First-principles data

tetragonal KSrBi (P4/nmm)
functional: r2SCAN+rVV10
unit cell volume: 270.2 Å³
number of atoms in the cell: 6

trigonal Cu2C (P-3m1)
functional: DFT (r2SCAN)
unit cell volume: 835.4 Å³
number of formula units Z: 26
volume per atom: 10.71 Å³

POCl3 (Pmn21)
functional: rev-vdW-DF2
unit-cell volume: 277.4 Å³
number of formula units Z: 2

monoclinic Cd5MgS3Te3 (Cm)
functional: DFT (r2SCAN)
unit cell volume: 709.5 Å³
number of atoms in the cell: 24

hexagonal Mo3TcC4 (P-6m2)
functional: DFT (r2SCAN)
cell volume: 81.52 Å³
number of formula units Z: 1

LaAuAl3 (I4mm)
functional: DFT (PBE)
cell volume: 210.9 Å³
number of formula units Z: 2

triclinic V2SiSe5 (P-1)
functional: r2SCAN+rVV10
conventional cell volume: 1466 Å³
number of atoms in the cell: 64

hexagonal Zr2TiN (P6_3/mmc)
functional: DFT (PBEsol)
volume of the unit cell: 130.8 Å³
number of atoms in the cell: 8
volume per atom: 16.35 Å³

triclinic Ag4Hg2Si2Te5Se3 (P1)
functional: DFT (LDA)
unit cell volume: 444.0 Å³
number of formula units Z: 1
volume per atom: 27.75 Å³

orthorhombic VSb (Cmcm)
functional: r2SCAN+rVV10
unit-cell volume (8 atoms): 166.1 Å³
volume per atom: 20.76 Å³

hexagonal Li6PBi (P-6m2)
functional: DFT (PBEsol)
volume of the unit cell: 142.4 Å³
number of atoms in the cell: 8
volume per atom: 17.80 Å³

hexagonal ScPt2Ga (P6_3/mmc)
functional: r2SCAN+SOC
unit cell volume (Z = 2): 135.9 Å³

monoclinic GaTe (C2/m)
functional: r2SCAN+rVV10
conventional cell volume (24 atoms): 730.8 Å³

orthorhombic BaPbPI (Pmm2)
functional: DFT (PBE)
cell volume: 194.6 Å³
number of formula units Z: 1
volume per atom: 48.65 Å³

orthorhombic Fe5CoPdPt3 (Pmm2)
functional: DFT (PBEsol)
unit cell volume (10 atoms): 129.0 Å³
volume per atom: 12.90 Å³

Nb6FeRu (Pm-3)
functional: DFT (PBEsol)
volume of the conventional unit cell (8 atoms): 129.4 Å³
volume per atom: 16.17 Å³